tetragonal yttrium phosphate, O-site S | HSE06 hybrid DFT (remark: further charges may be stable) | (+4/+2) transition level above the valence band: 0.01 eV | (+4/+2) transition level below the conduction band: 7.82 eV | (+2/0) transition level above the valence band: 1.60 eV | (+2/0) transition level below the conduction band: 6.22 eV | (0/−2) transition level above the valence band: 6.26 eV | (0/−2) transition level below the conduction band: 1.56 eV
trigonal BaMg2Sb2 (P-3m1), Ba-site Er | r2SCAN+rVV10 with HSE06 band edges (remark: 4f levels left out) | (+1/0) donor level above the valence band: 1.34 eV | (+1/0) donor level below the conduction band: 0.02 eV
trigonal MgZnO2 (P3m1), O-site N, Wyckoff site 1a, x = 0, y = 0, z = 0.61 | r2SCAN with HSE06 band edges | (+1/0) donor level above the valence band: 0.92 eV | (+1/0) donor level below the conduction band: 2.62 eV | (0/−1) acceptor level above the valence band: 2.12 eV | (0/−1) acceptor level below the conduction band: 1.41 eV
rock-salt magnesium selenide, native Se interstitial | DD-RSH-CAM | (+2/+1) double donor level above the valence band: 0.71 eV | (+2/+1) double donor level below the conduction band: 2.38 eV | (+1/0) donor level above the valence band: 1.11 eV | (+1/0) donor level below the conduction band: 1.98 eV
amorphous Si2N2O, H on N's site, mean over sites | r2SCAN meta-GGA (remark: the same calculation in HSE06 failed its lab check in oxides; a learned potential made the glass) | (+2/+1) double donor level above the valence band: 0.88 eV | (+1/0) donor level above the valence band: 0.85 eV | (0/−1) acceptor level above the valence band: 3.07 eV | (+2/0) transition level above the valence band: 0.86 eV
monoclinic RbTi2Br9 (P2/c), Br-site Se, 2f site at (0.5, 0.46, 0.25) | r2SCAN+rVV10 with HSE06 band edges | (+1/0) donor level above the valence band: 0.91 eV | (+1/0) donor level below the conduction band: 1.78 eV | (0/−1) acceptor level above the valence band: 1.63 eV | (0/−1) acceptor level below the conduction band: 1.07 eV
Cu2CdSnSe2S2 (Fmm2), In on Cd's site | DD-RSH-CAM | (+1/0) donor level above the valence band: 1.14 eV | (+1/0) donor level below the conduction band: 0.00 eV
I-Cu2WS4 (I-42m), S vacancy | r2SCAN+rVV10 with HSE06 band edges | (+1/0) donor level above the valence band: 0.40 eV | (+1/0) donor level below the conduction band: 1.93 eV | (0/−1) acceptor level above the valence band: 2.29 eV | (0/−1) acceptor level below the conduction band: 0.04 eV
O-Y glass (40 at.% Y, balance O), Y-site Si, site average | HSE06 hybrid DFT (remark: this method failed its lab check; a learned potential made the glass; the carrier often lies away from the defect) | (+1/0) donor level above the valence band: 4.51 eV | (+1/0) donor level below the conduction band: 0.72 eV | (0/−1) acceptor level above the valence band: 3.94 eV | (0/−1) acceptor level below the conduction band: 1.29 eV
orthorhombic Rb2Te3 (Pnma), Te-site Sb, Wyck. 4c, x/a = 0.38, y/b = 0.25, z/c = 0.17 | HSE06 hybrid DFT | (0/−1) acceptor level above the valence band: 0.96 eV | (0/−1) acceptor level below the conduction band: 0.43 eV
Y4N2S3 (Pnnm), interstitial H | DD-RSH-CAM (remark: further charges may be stable) | (+1/−1) transition level above the valence band: 2.26 eV | (+1/−1) transition level below the conduction band: 0.28 eV
amorphous Si3N4, interstitial Ca, mean over sites | r2SCAN meta-GGA (remark: the same calculation in HSE06 failed its lab check in oxides; a learned potential made the glass) | (+2/+1) double donor level above the valence band: 1.61 eV | (+1/0) donor level above the valence band: 1.65 eV | (+2/0) transition level above the valence band: 1.63 eV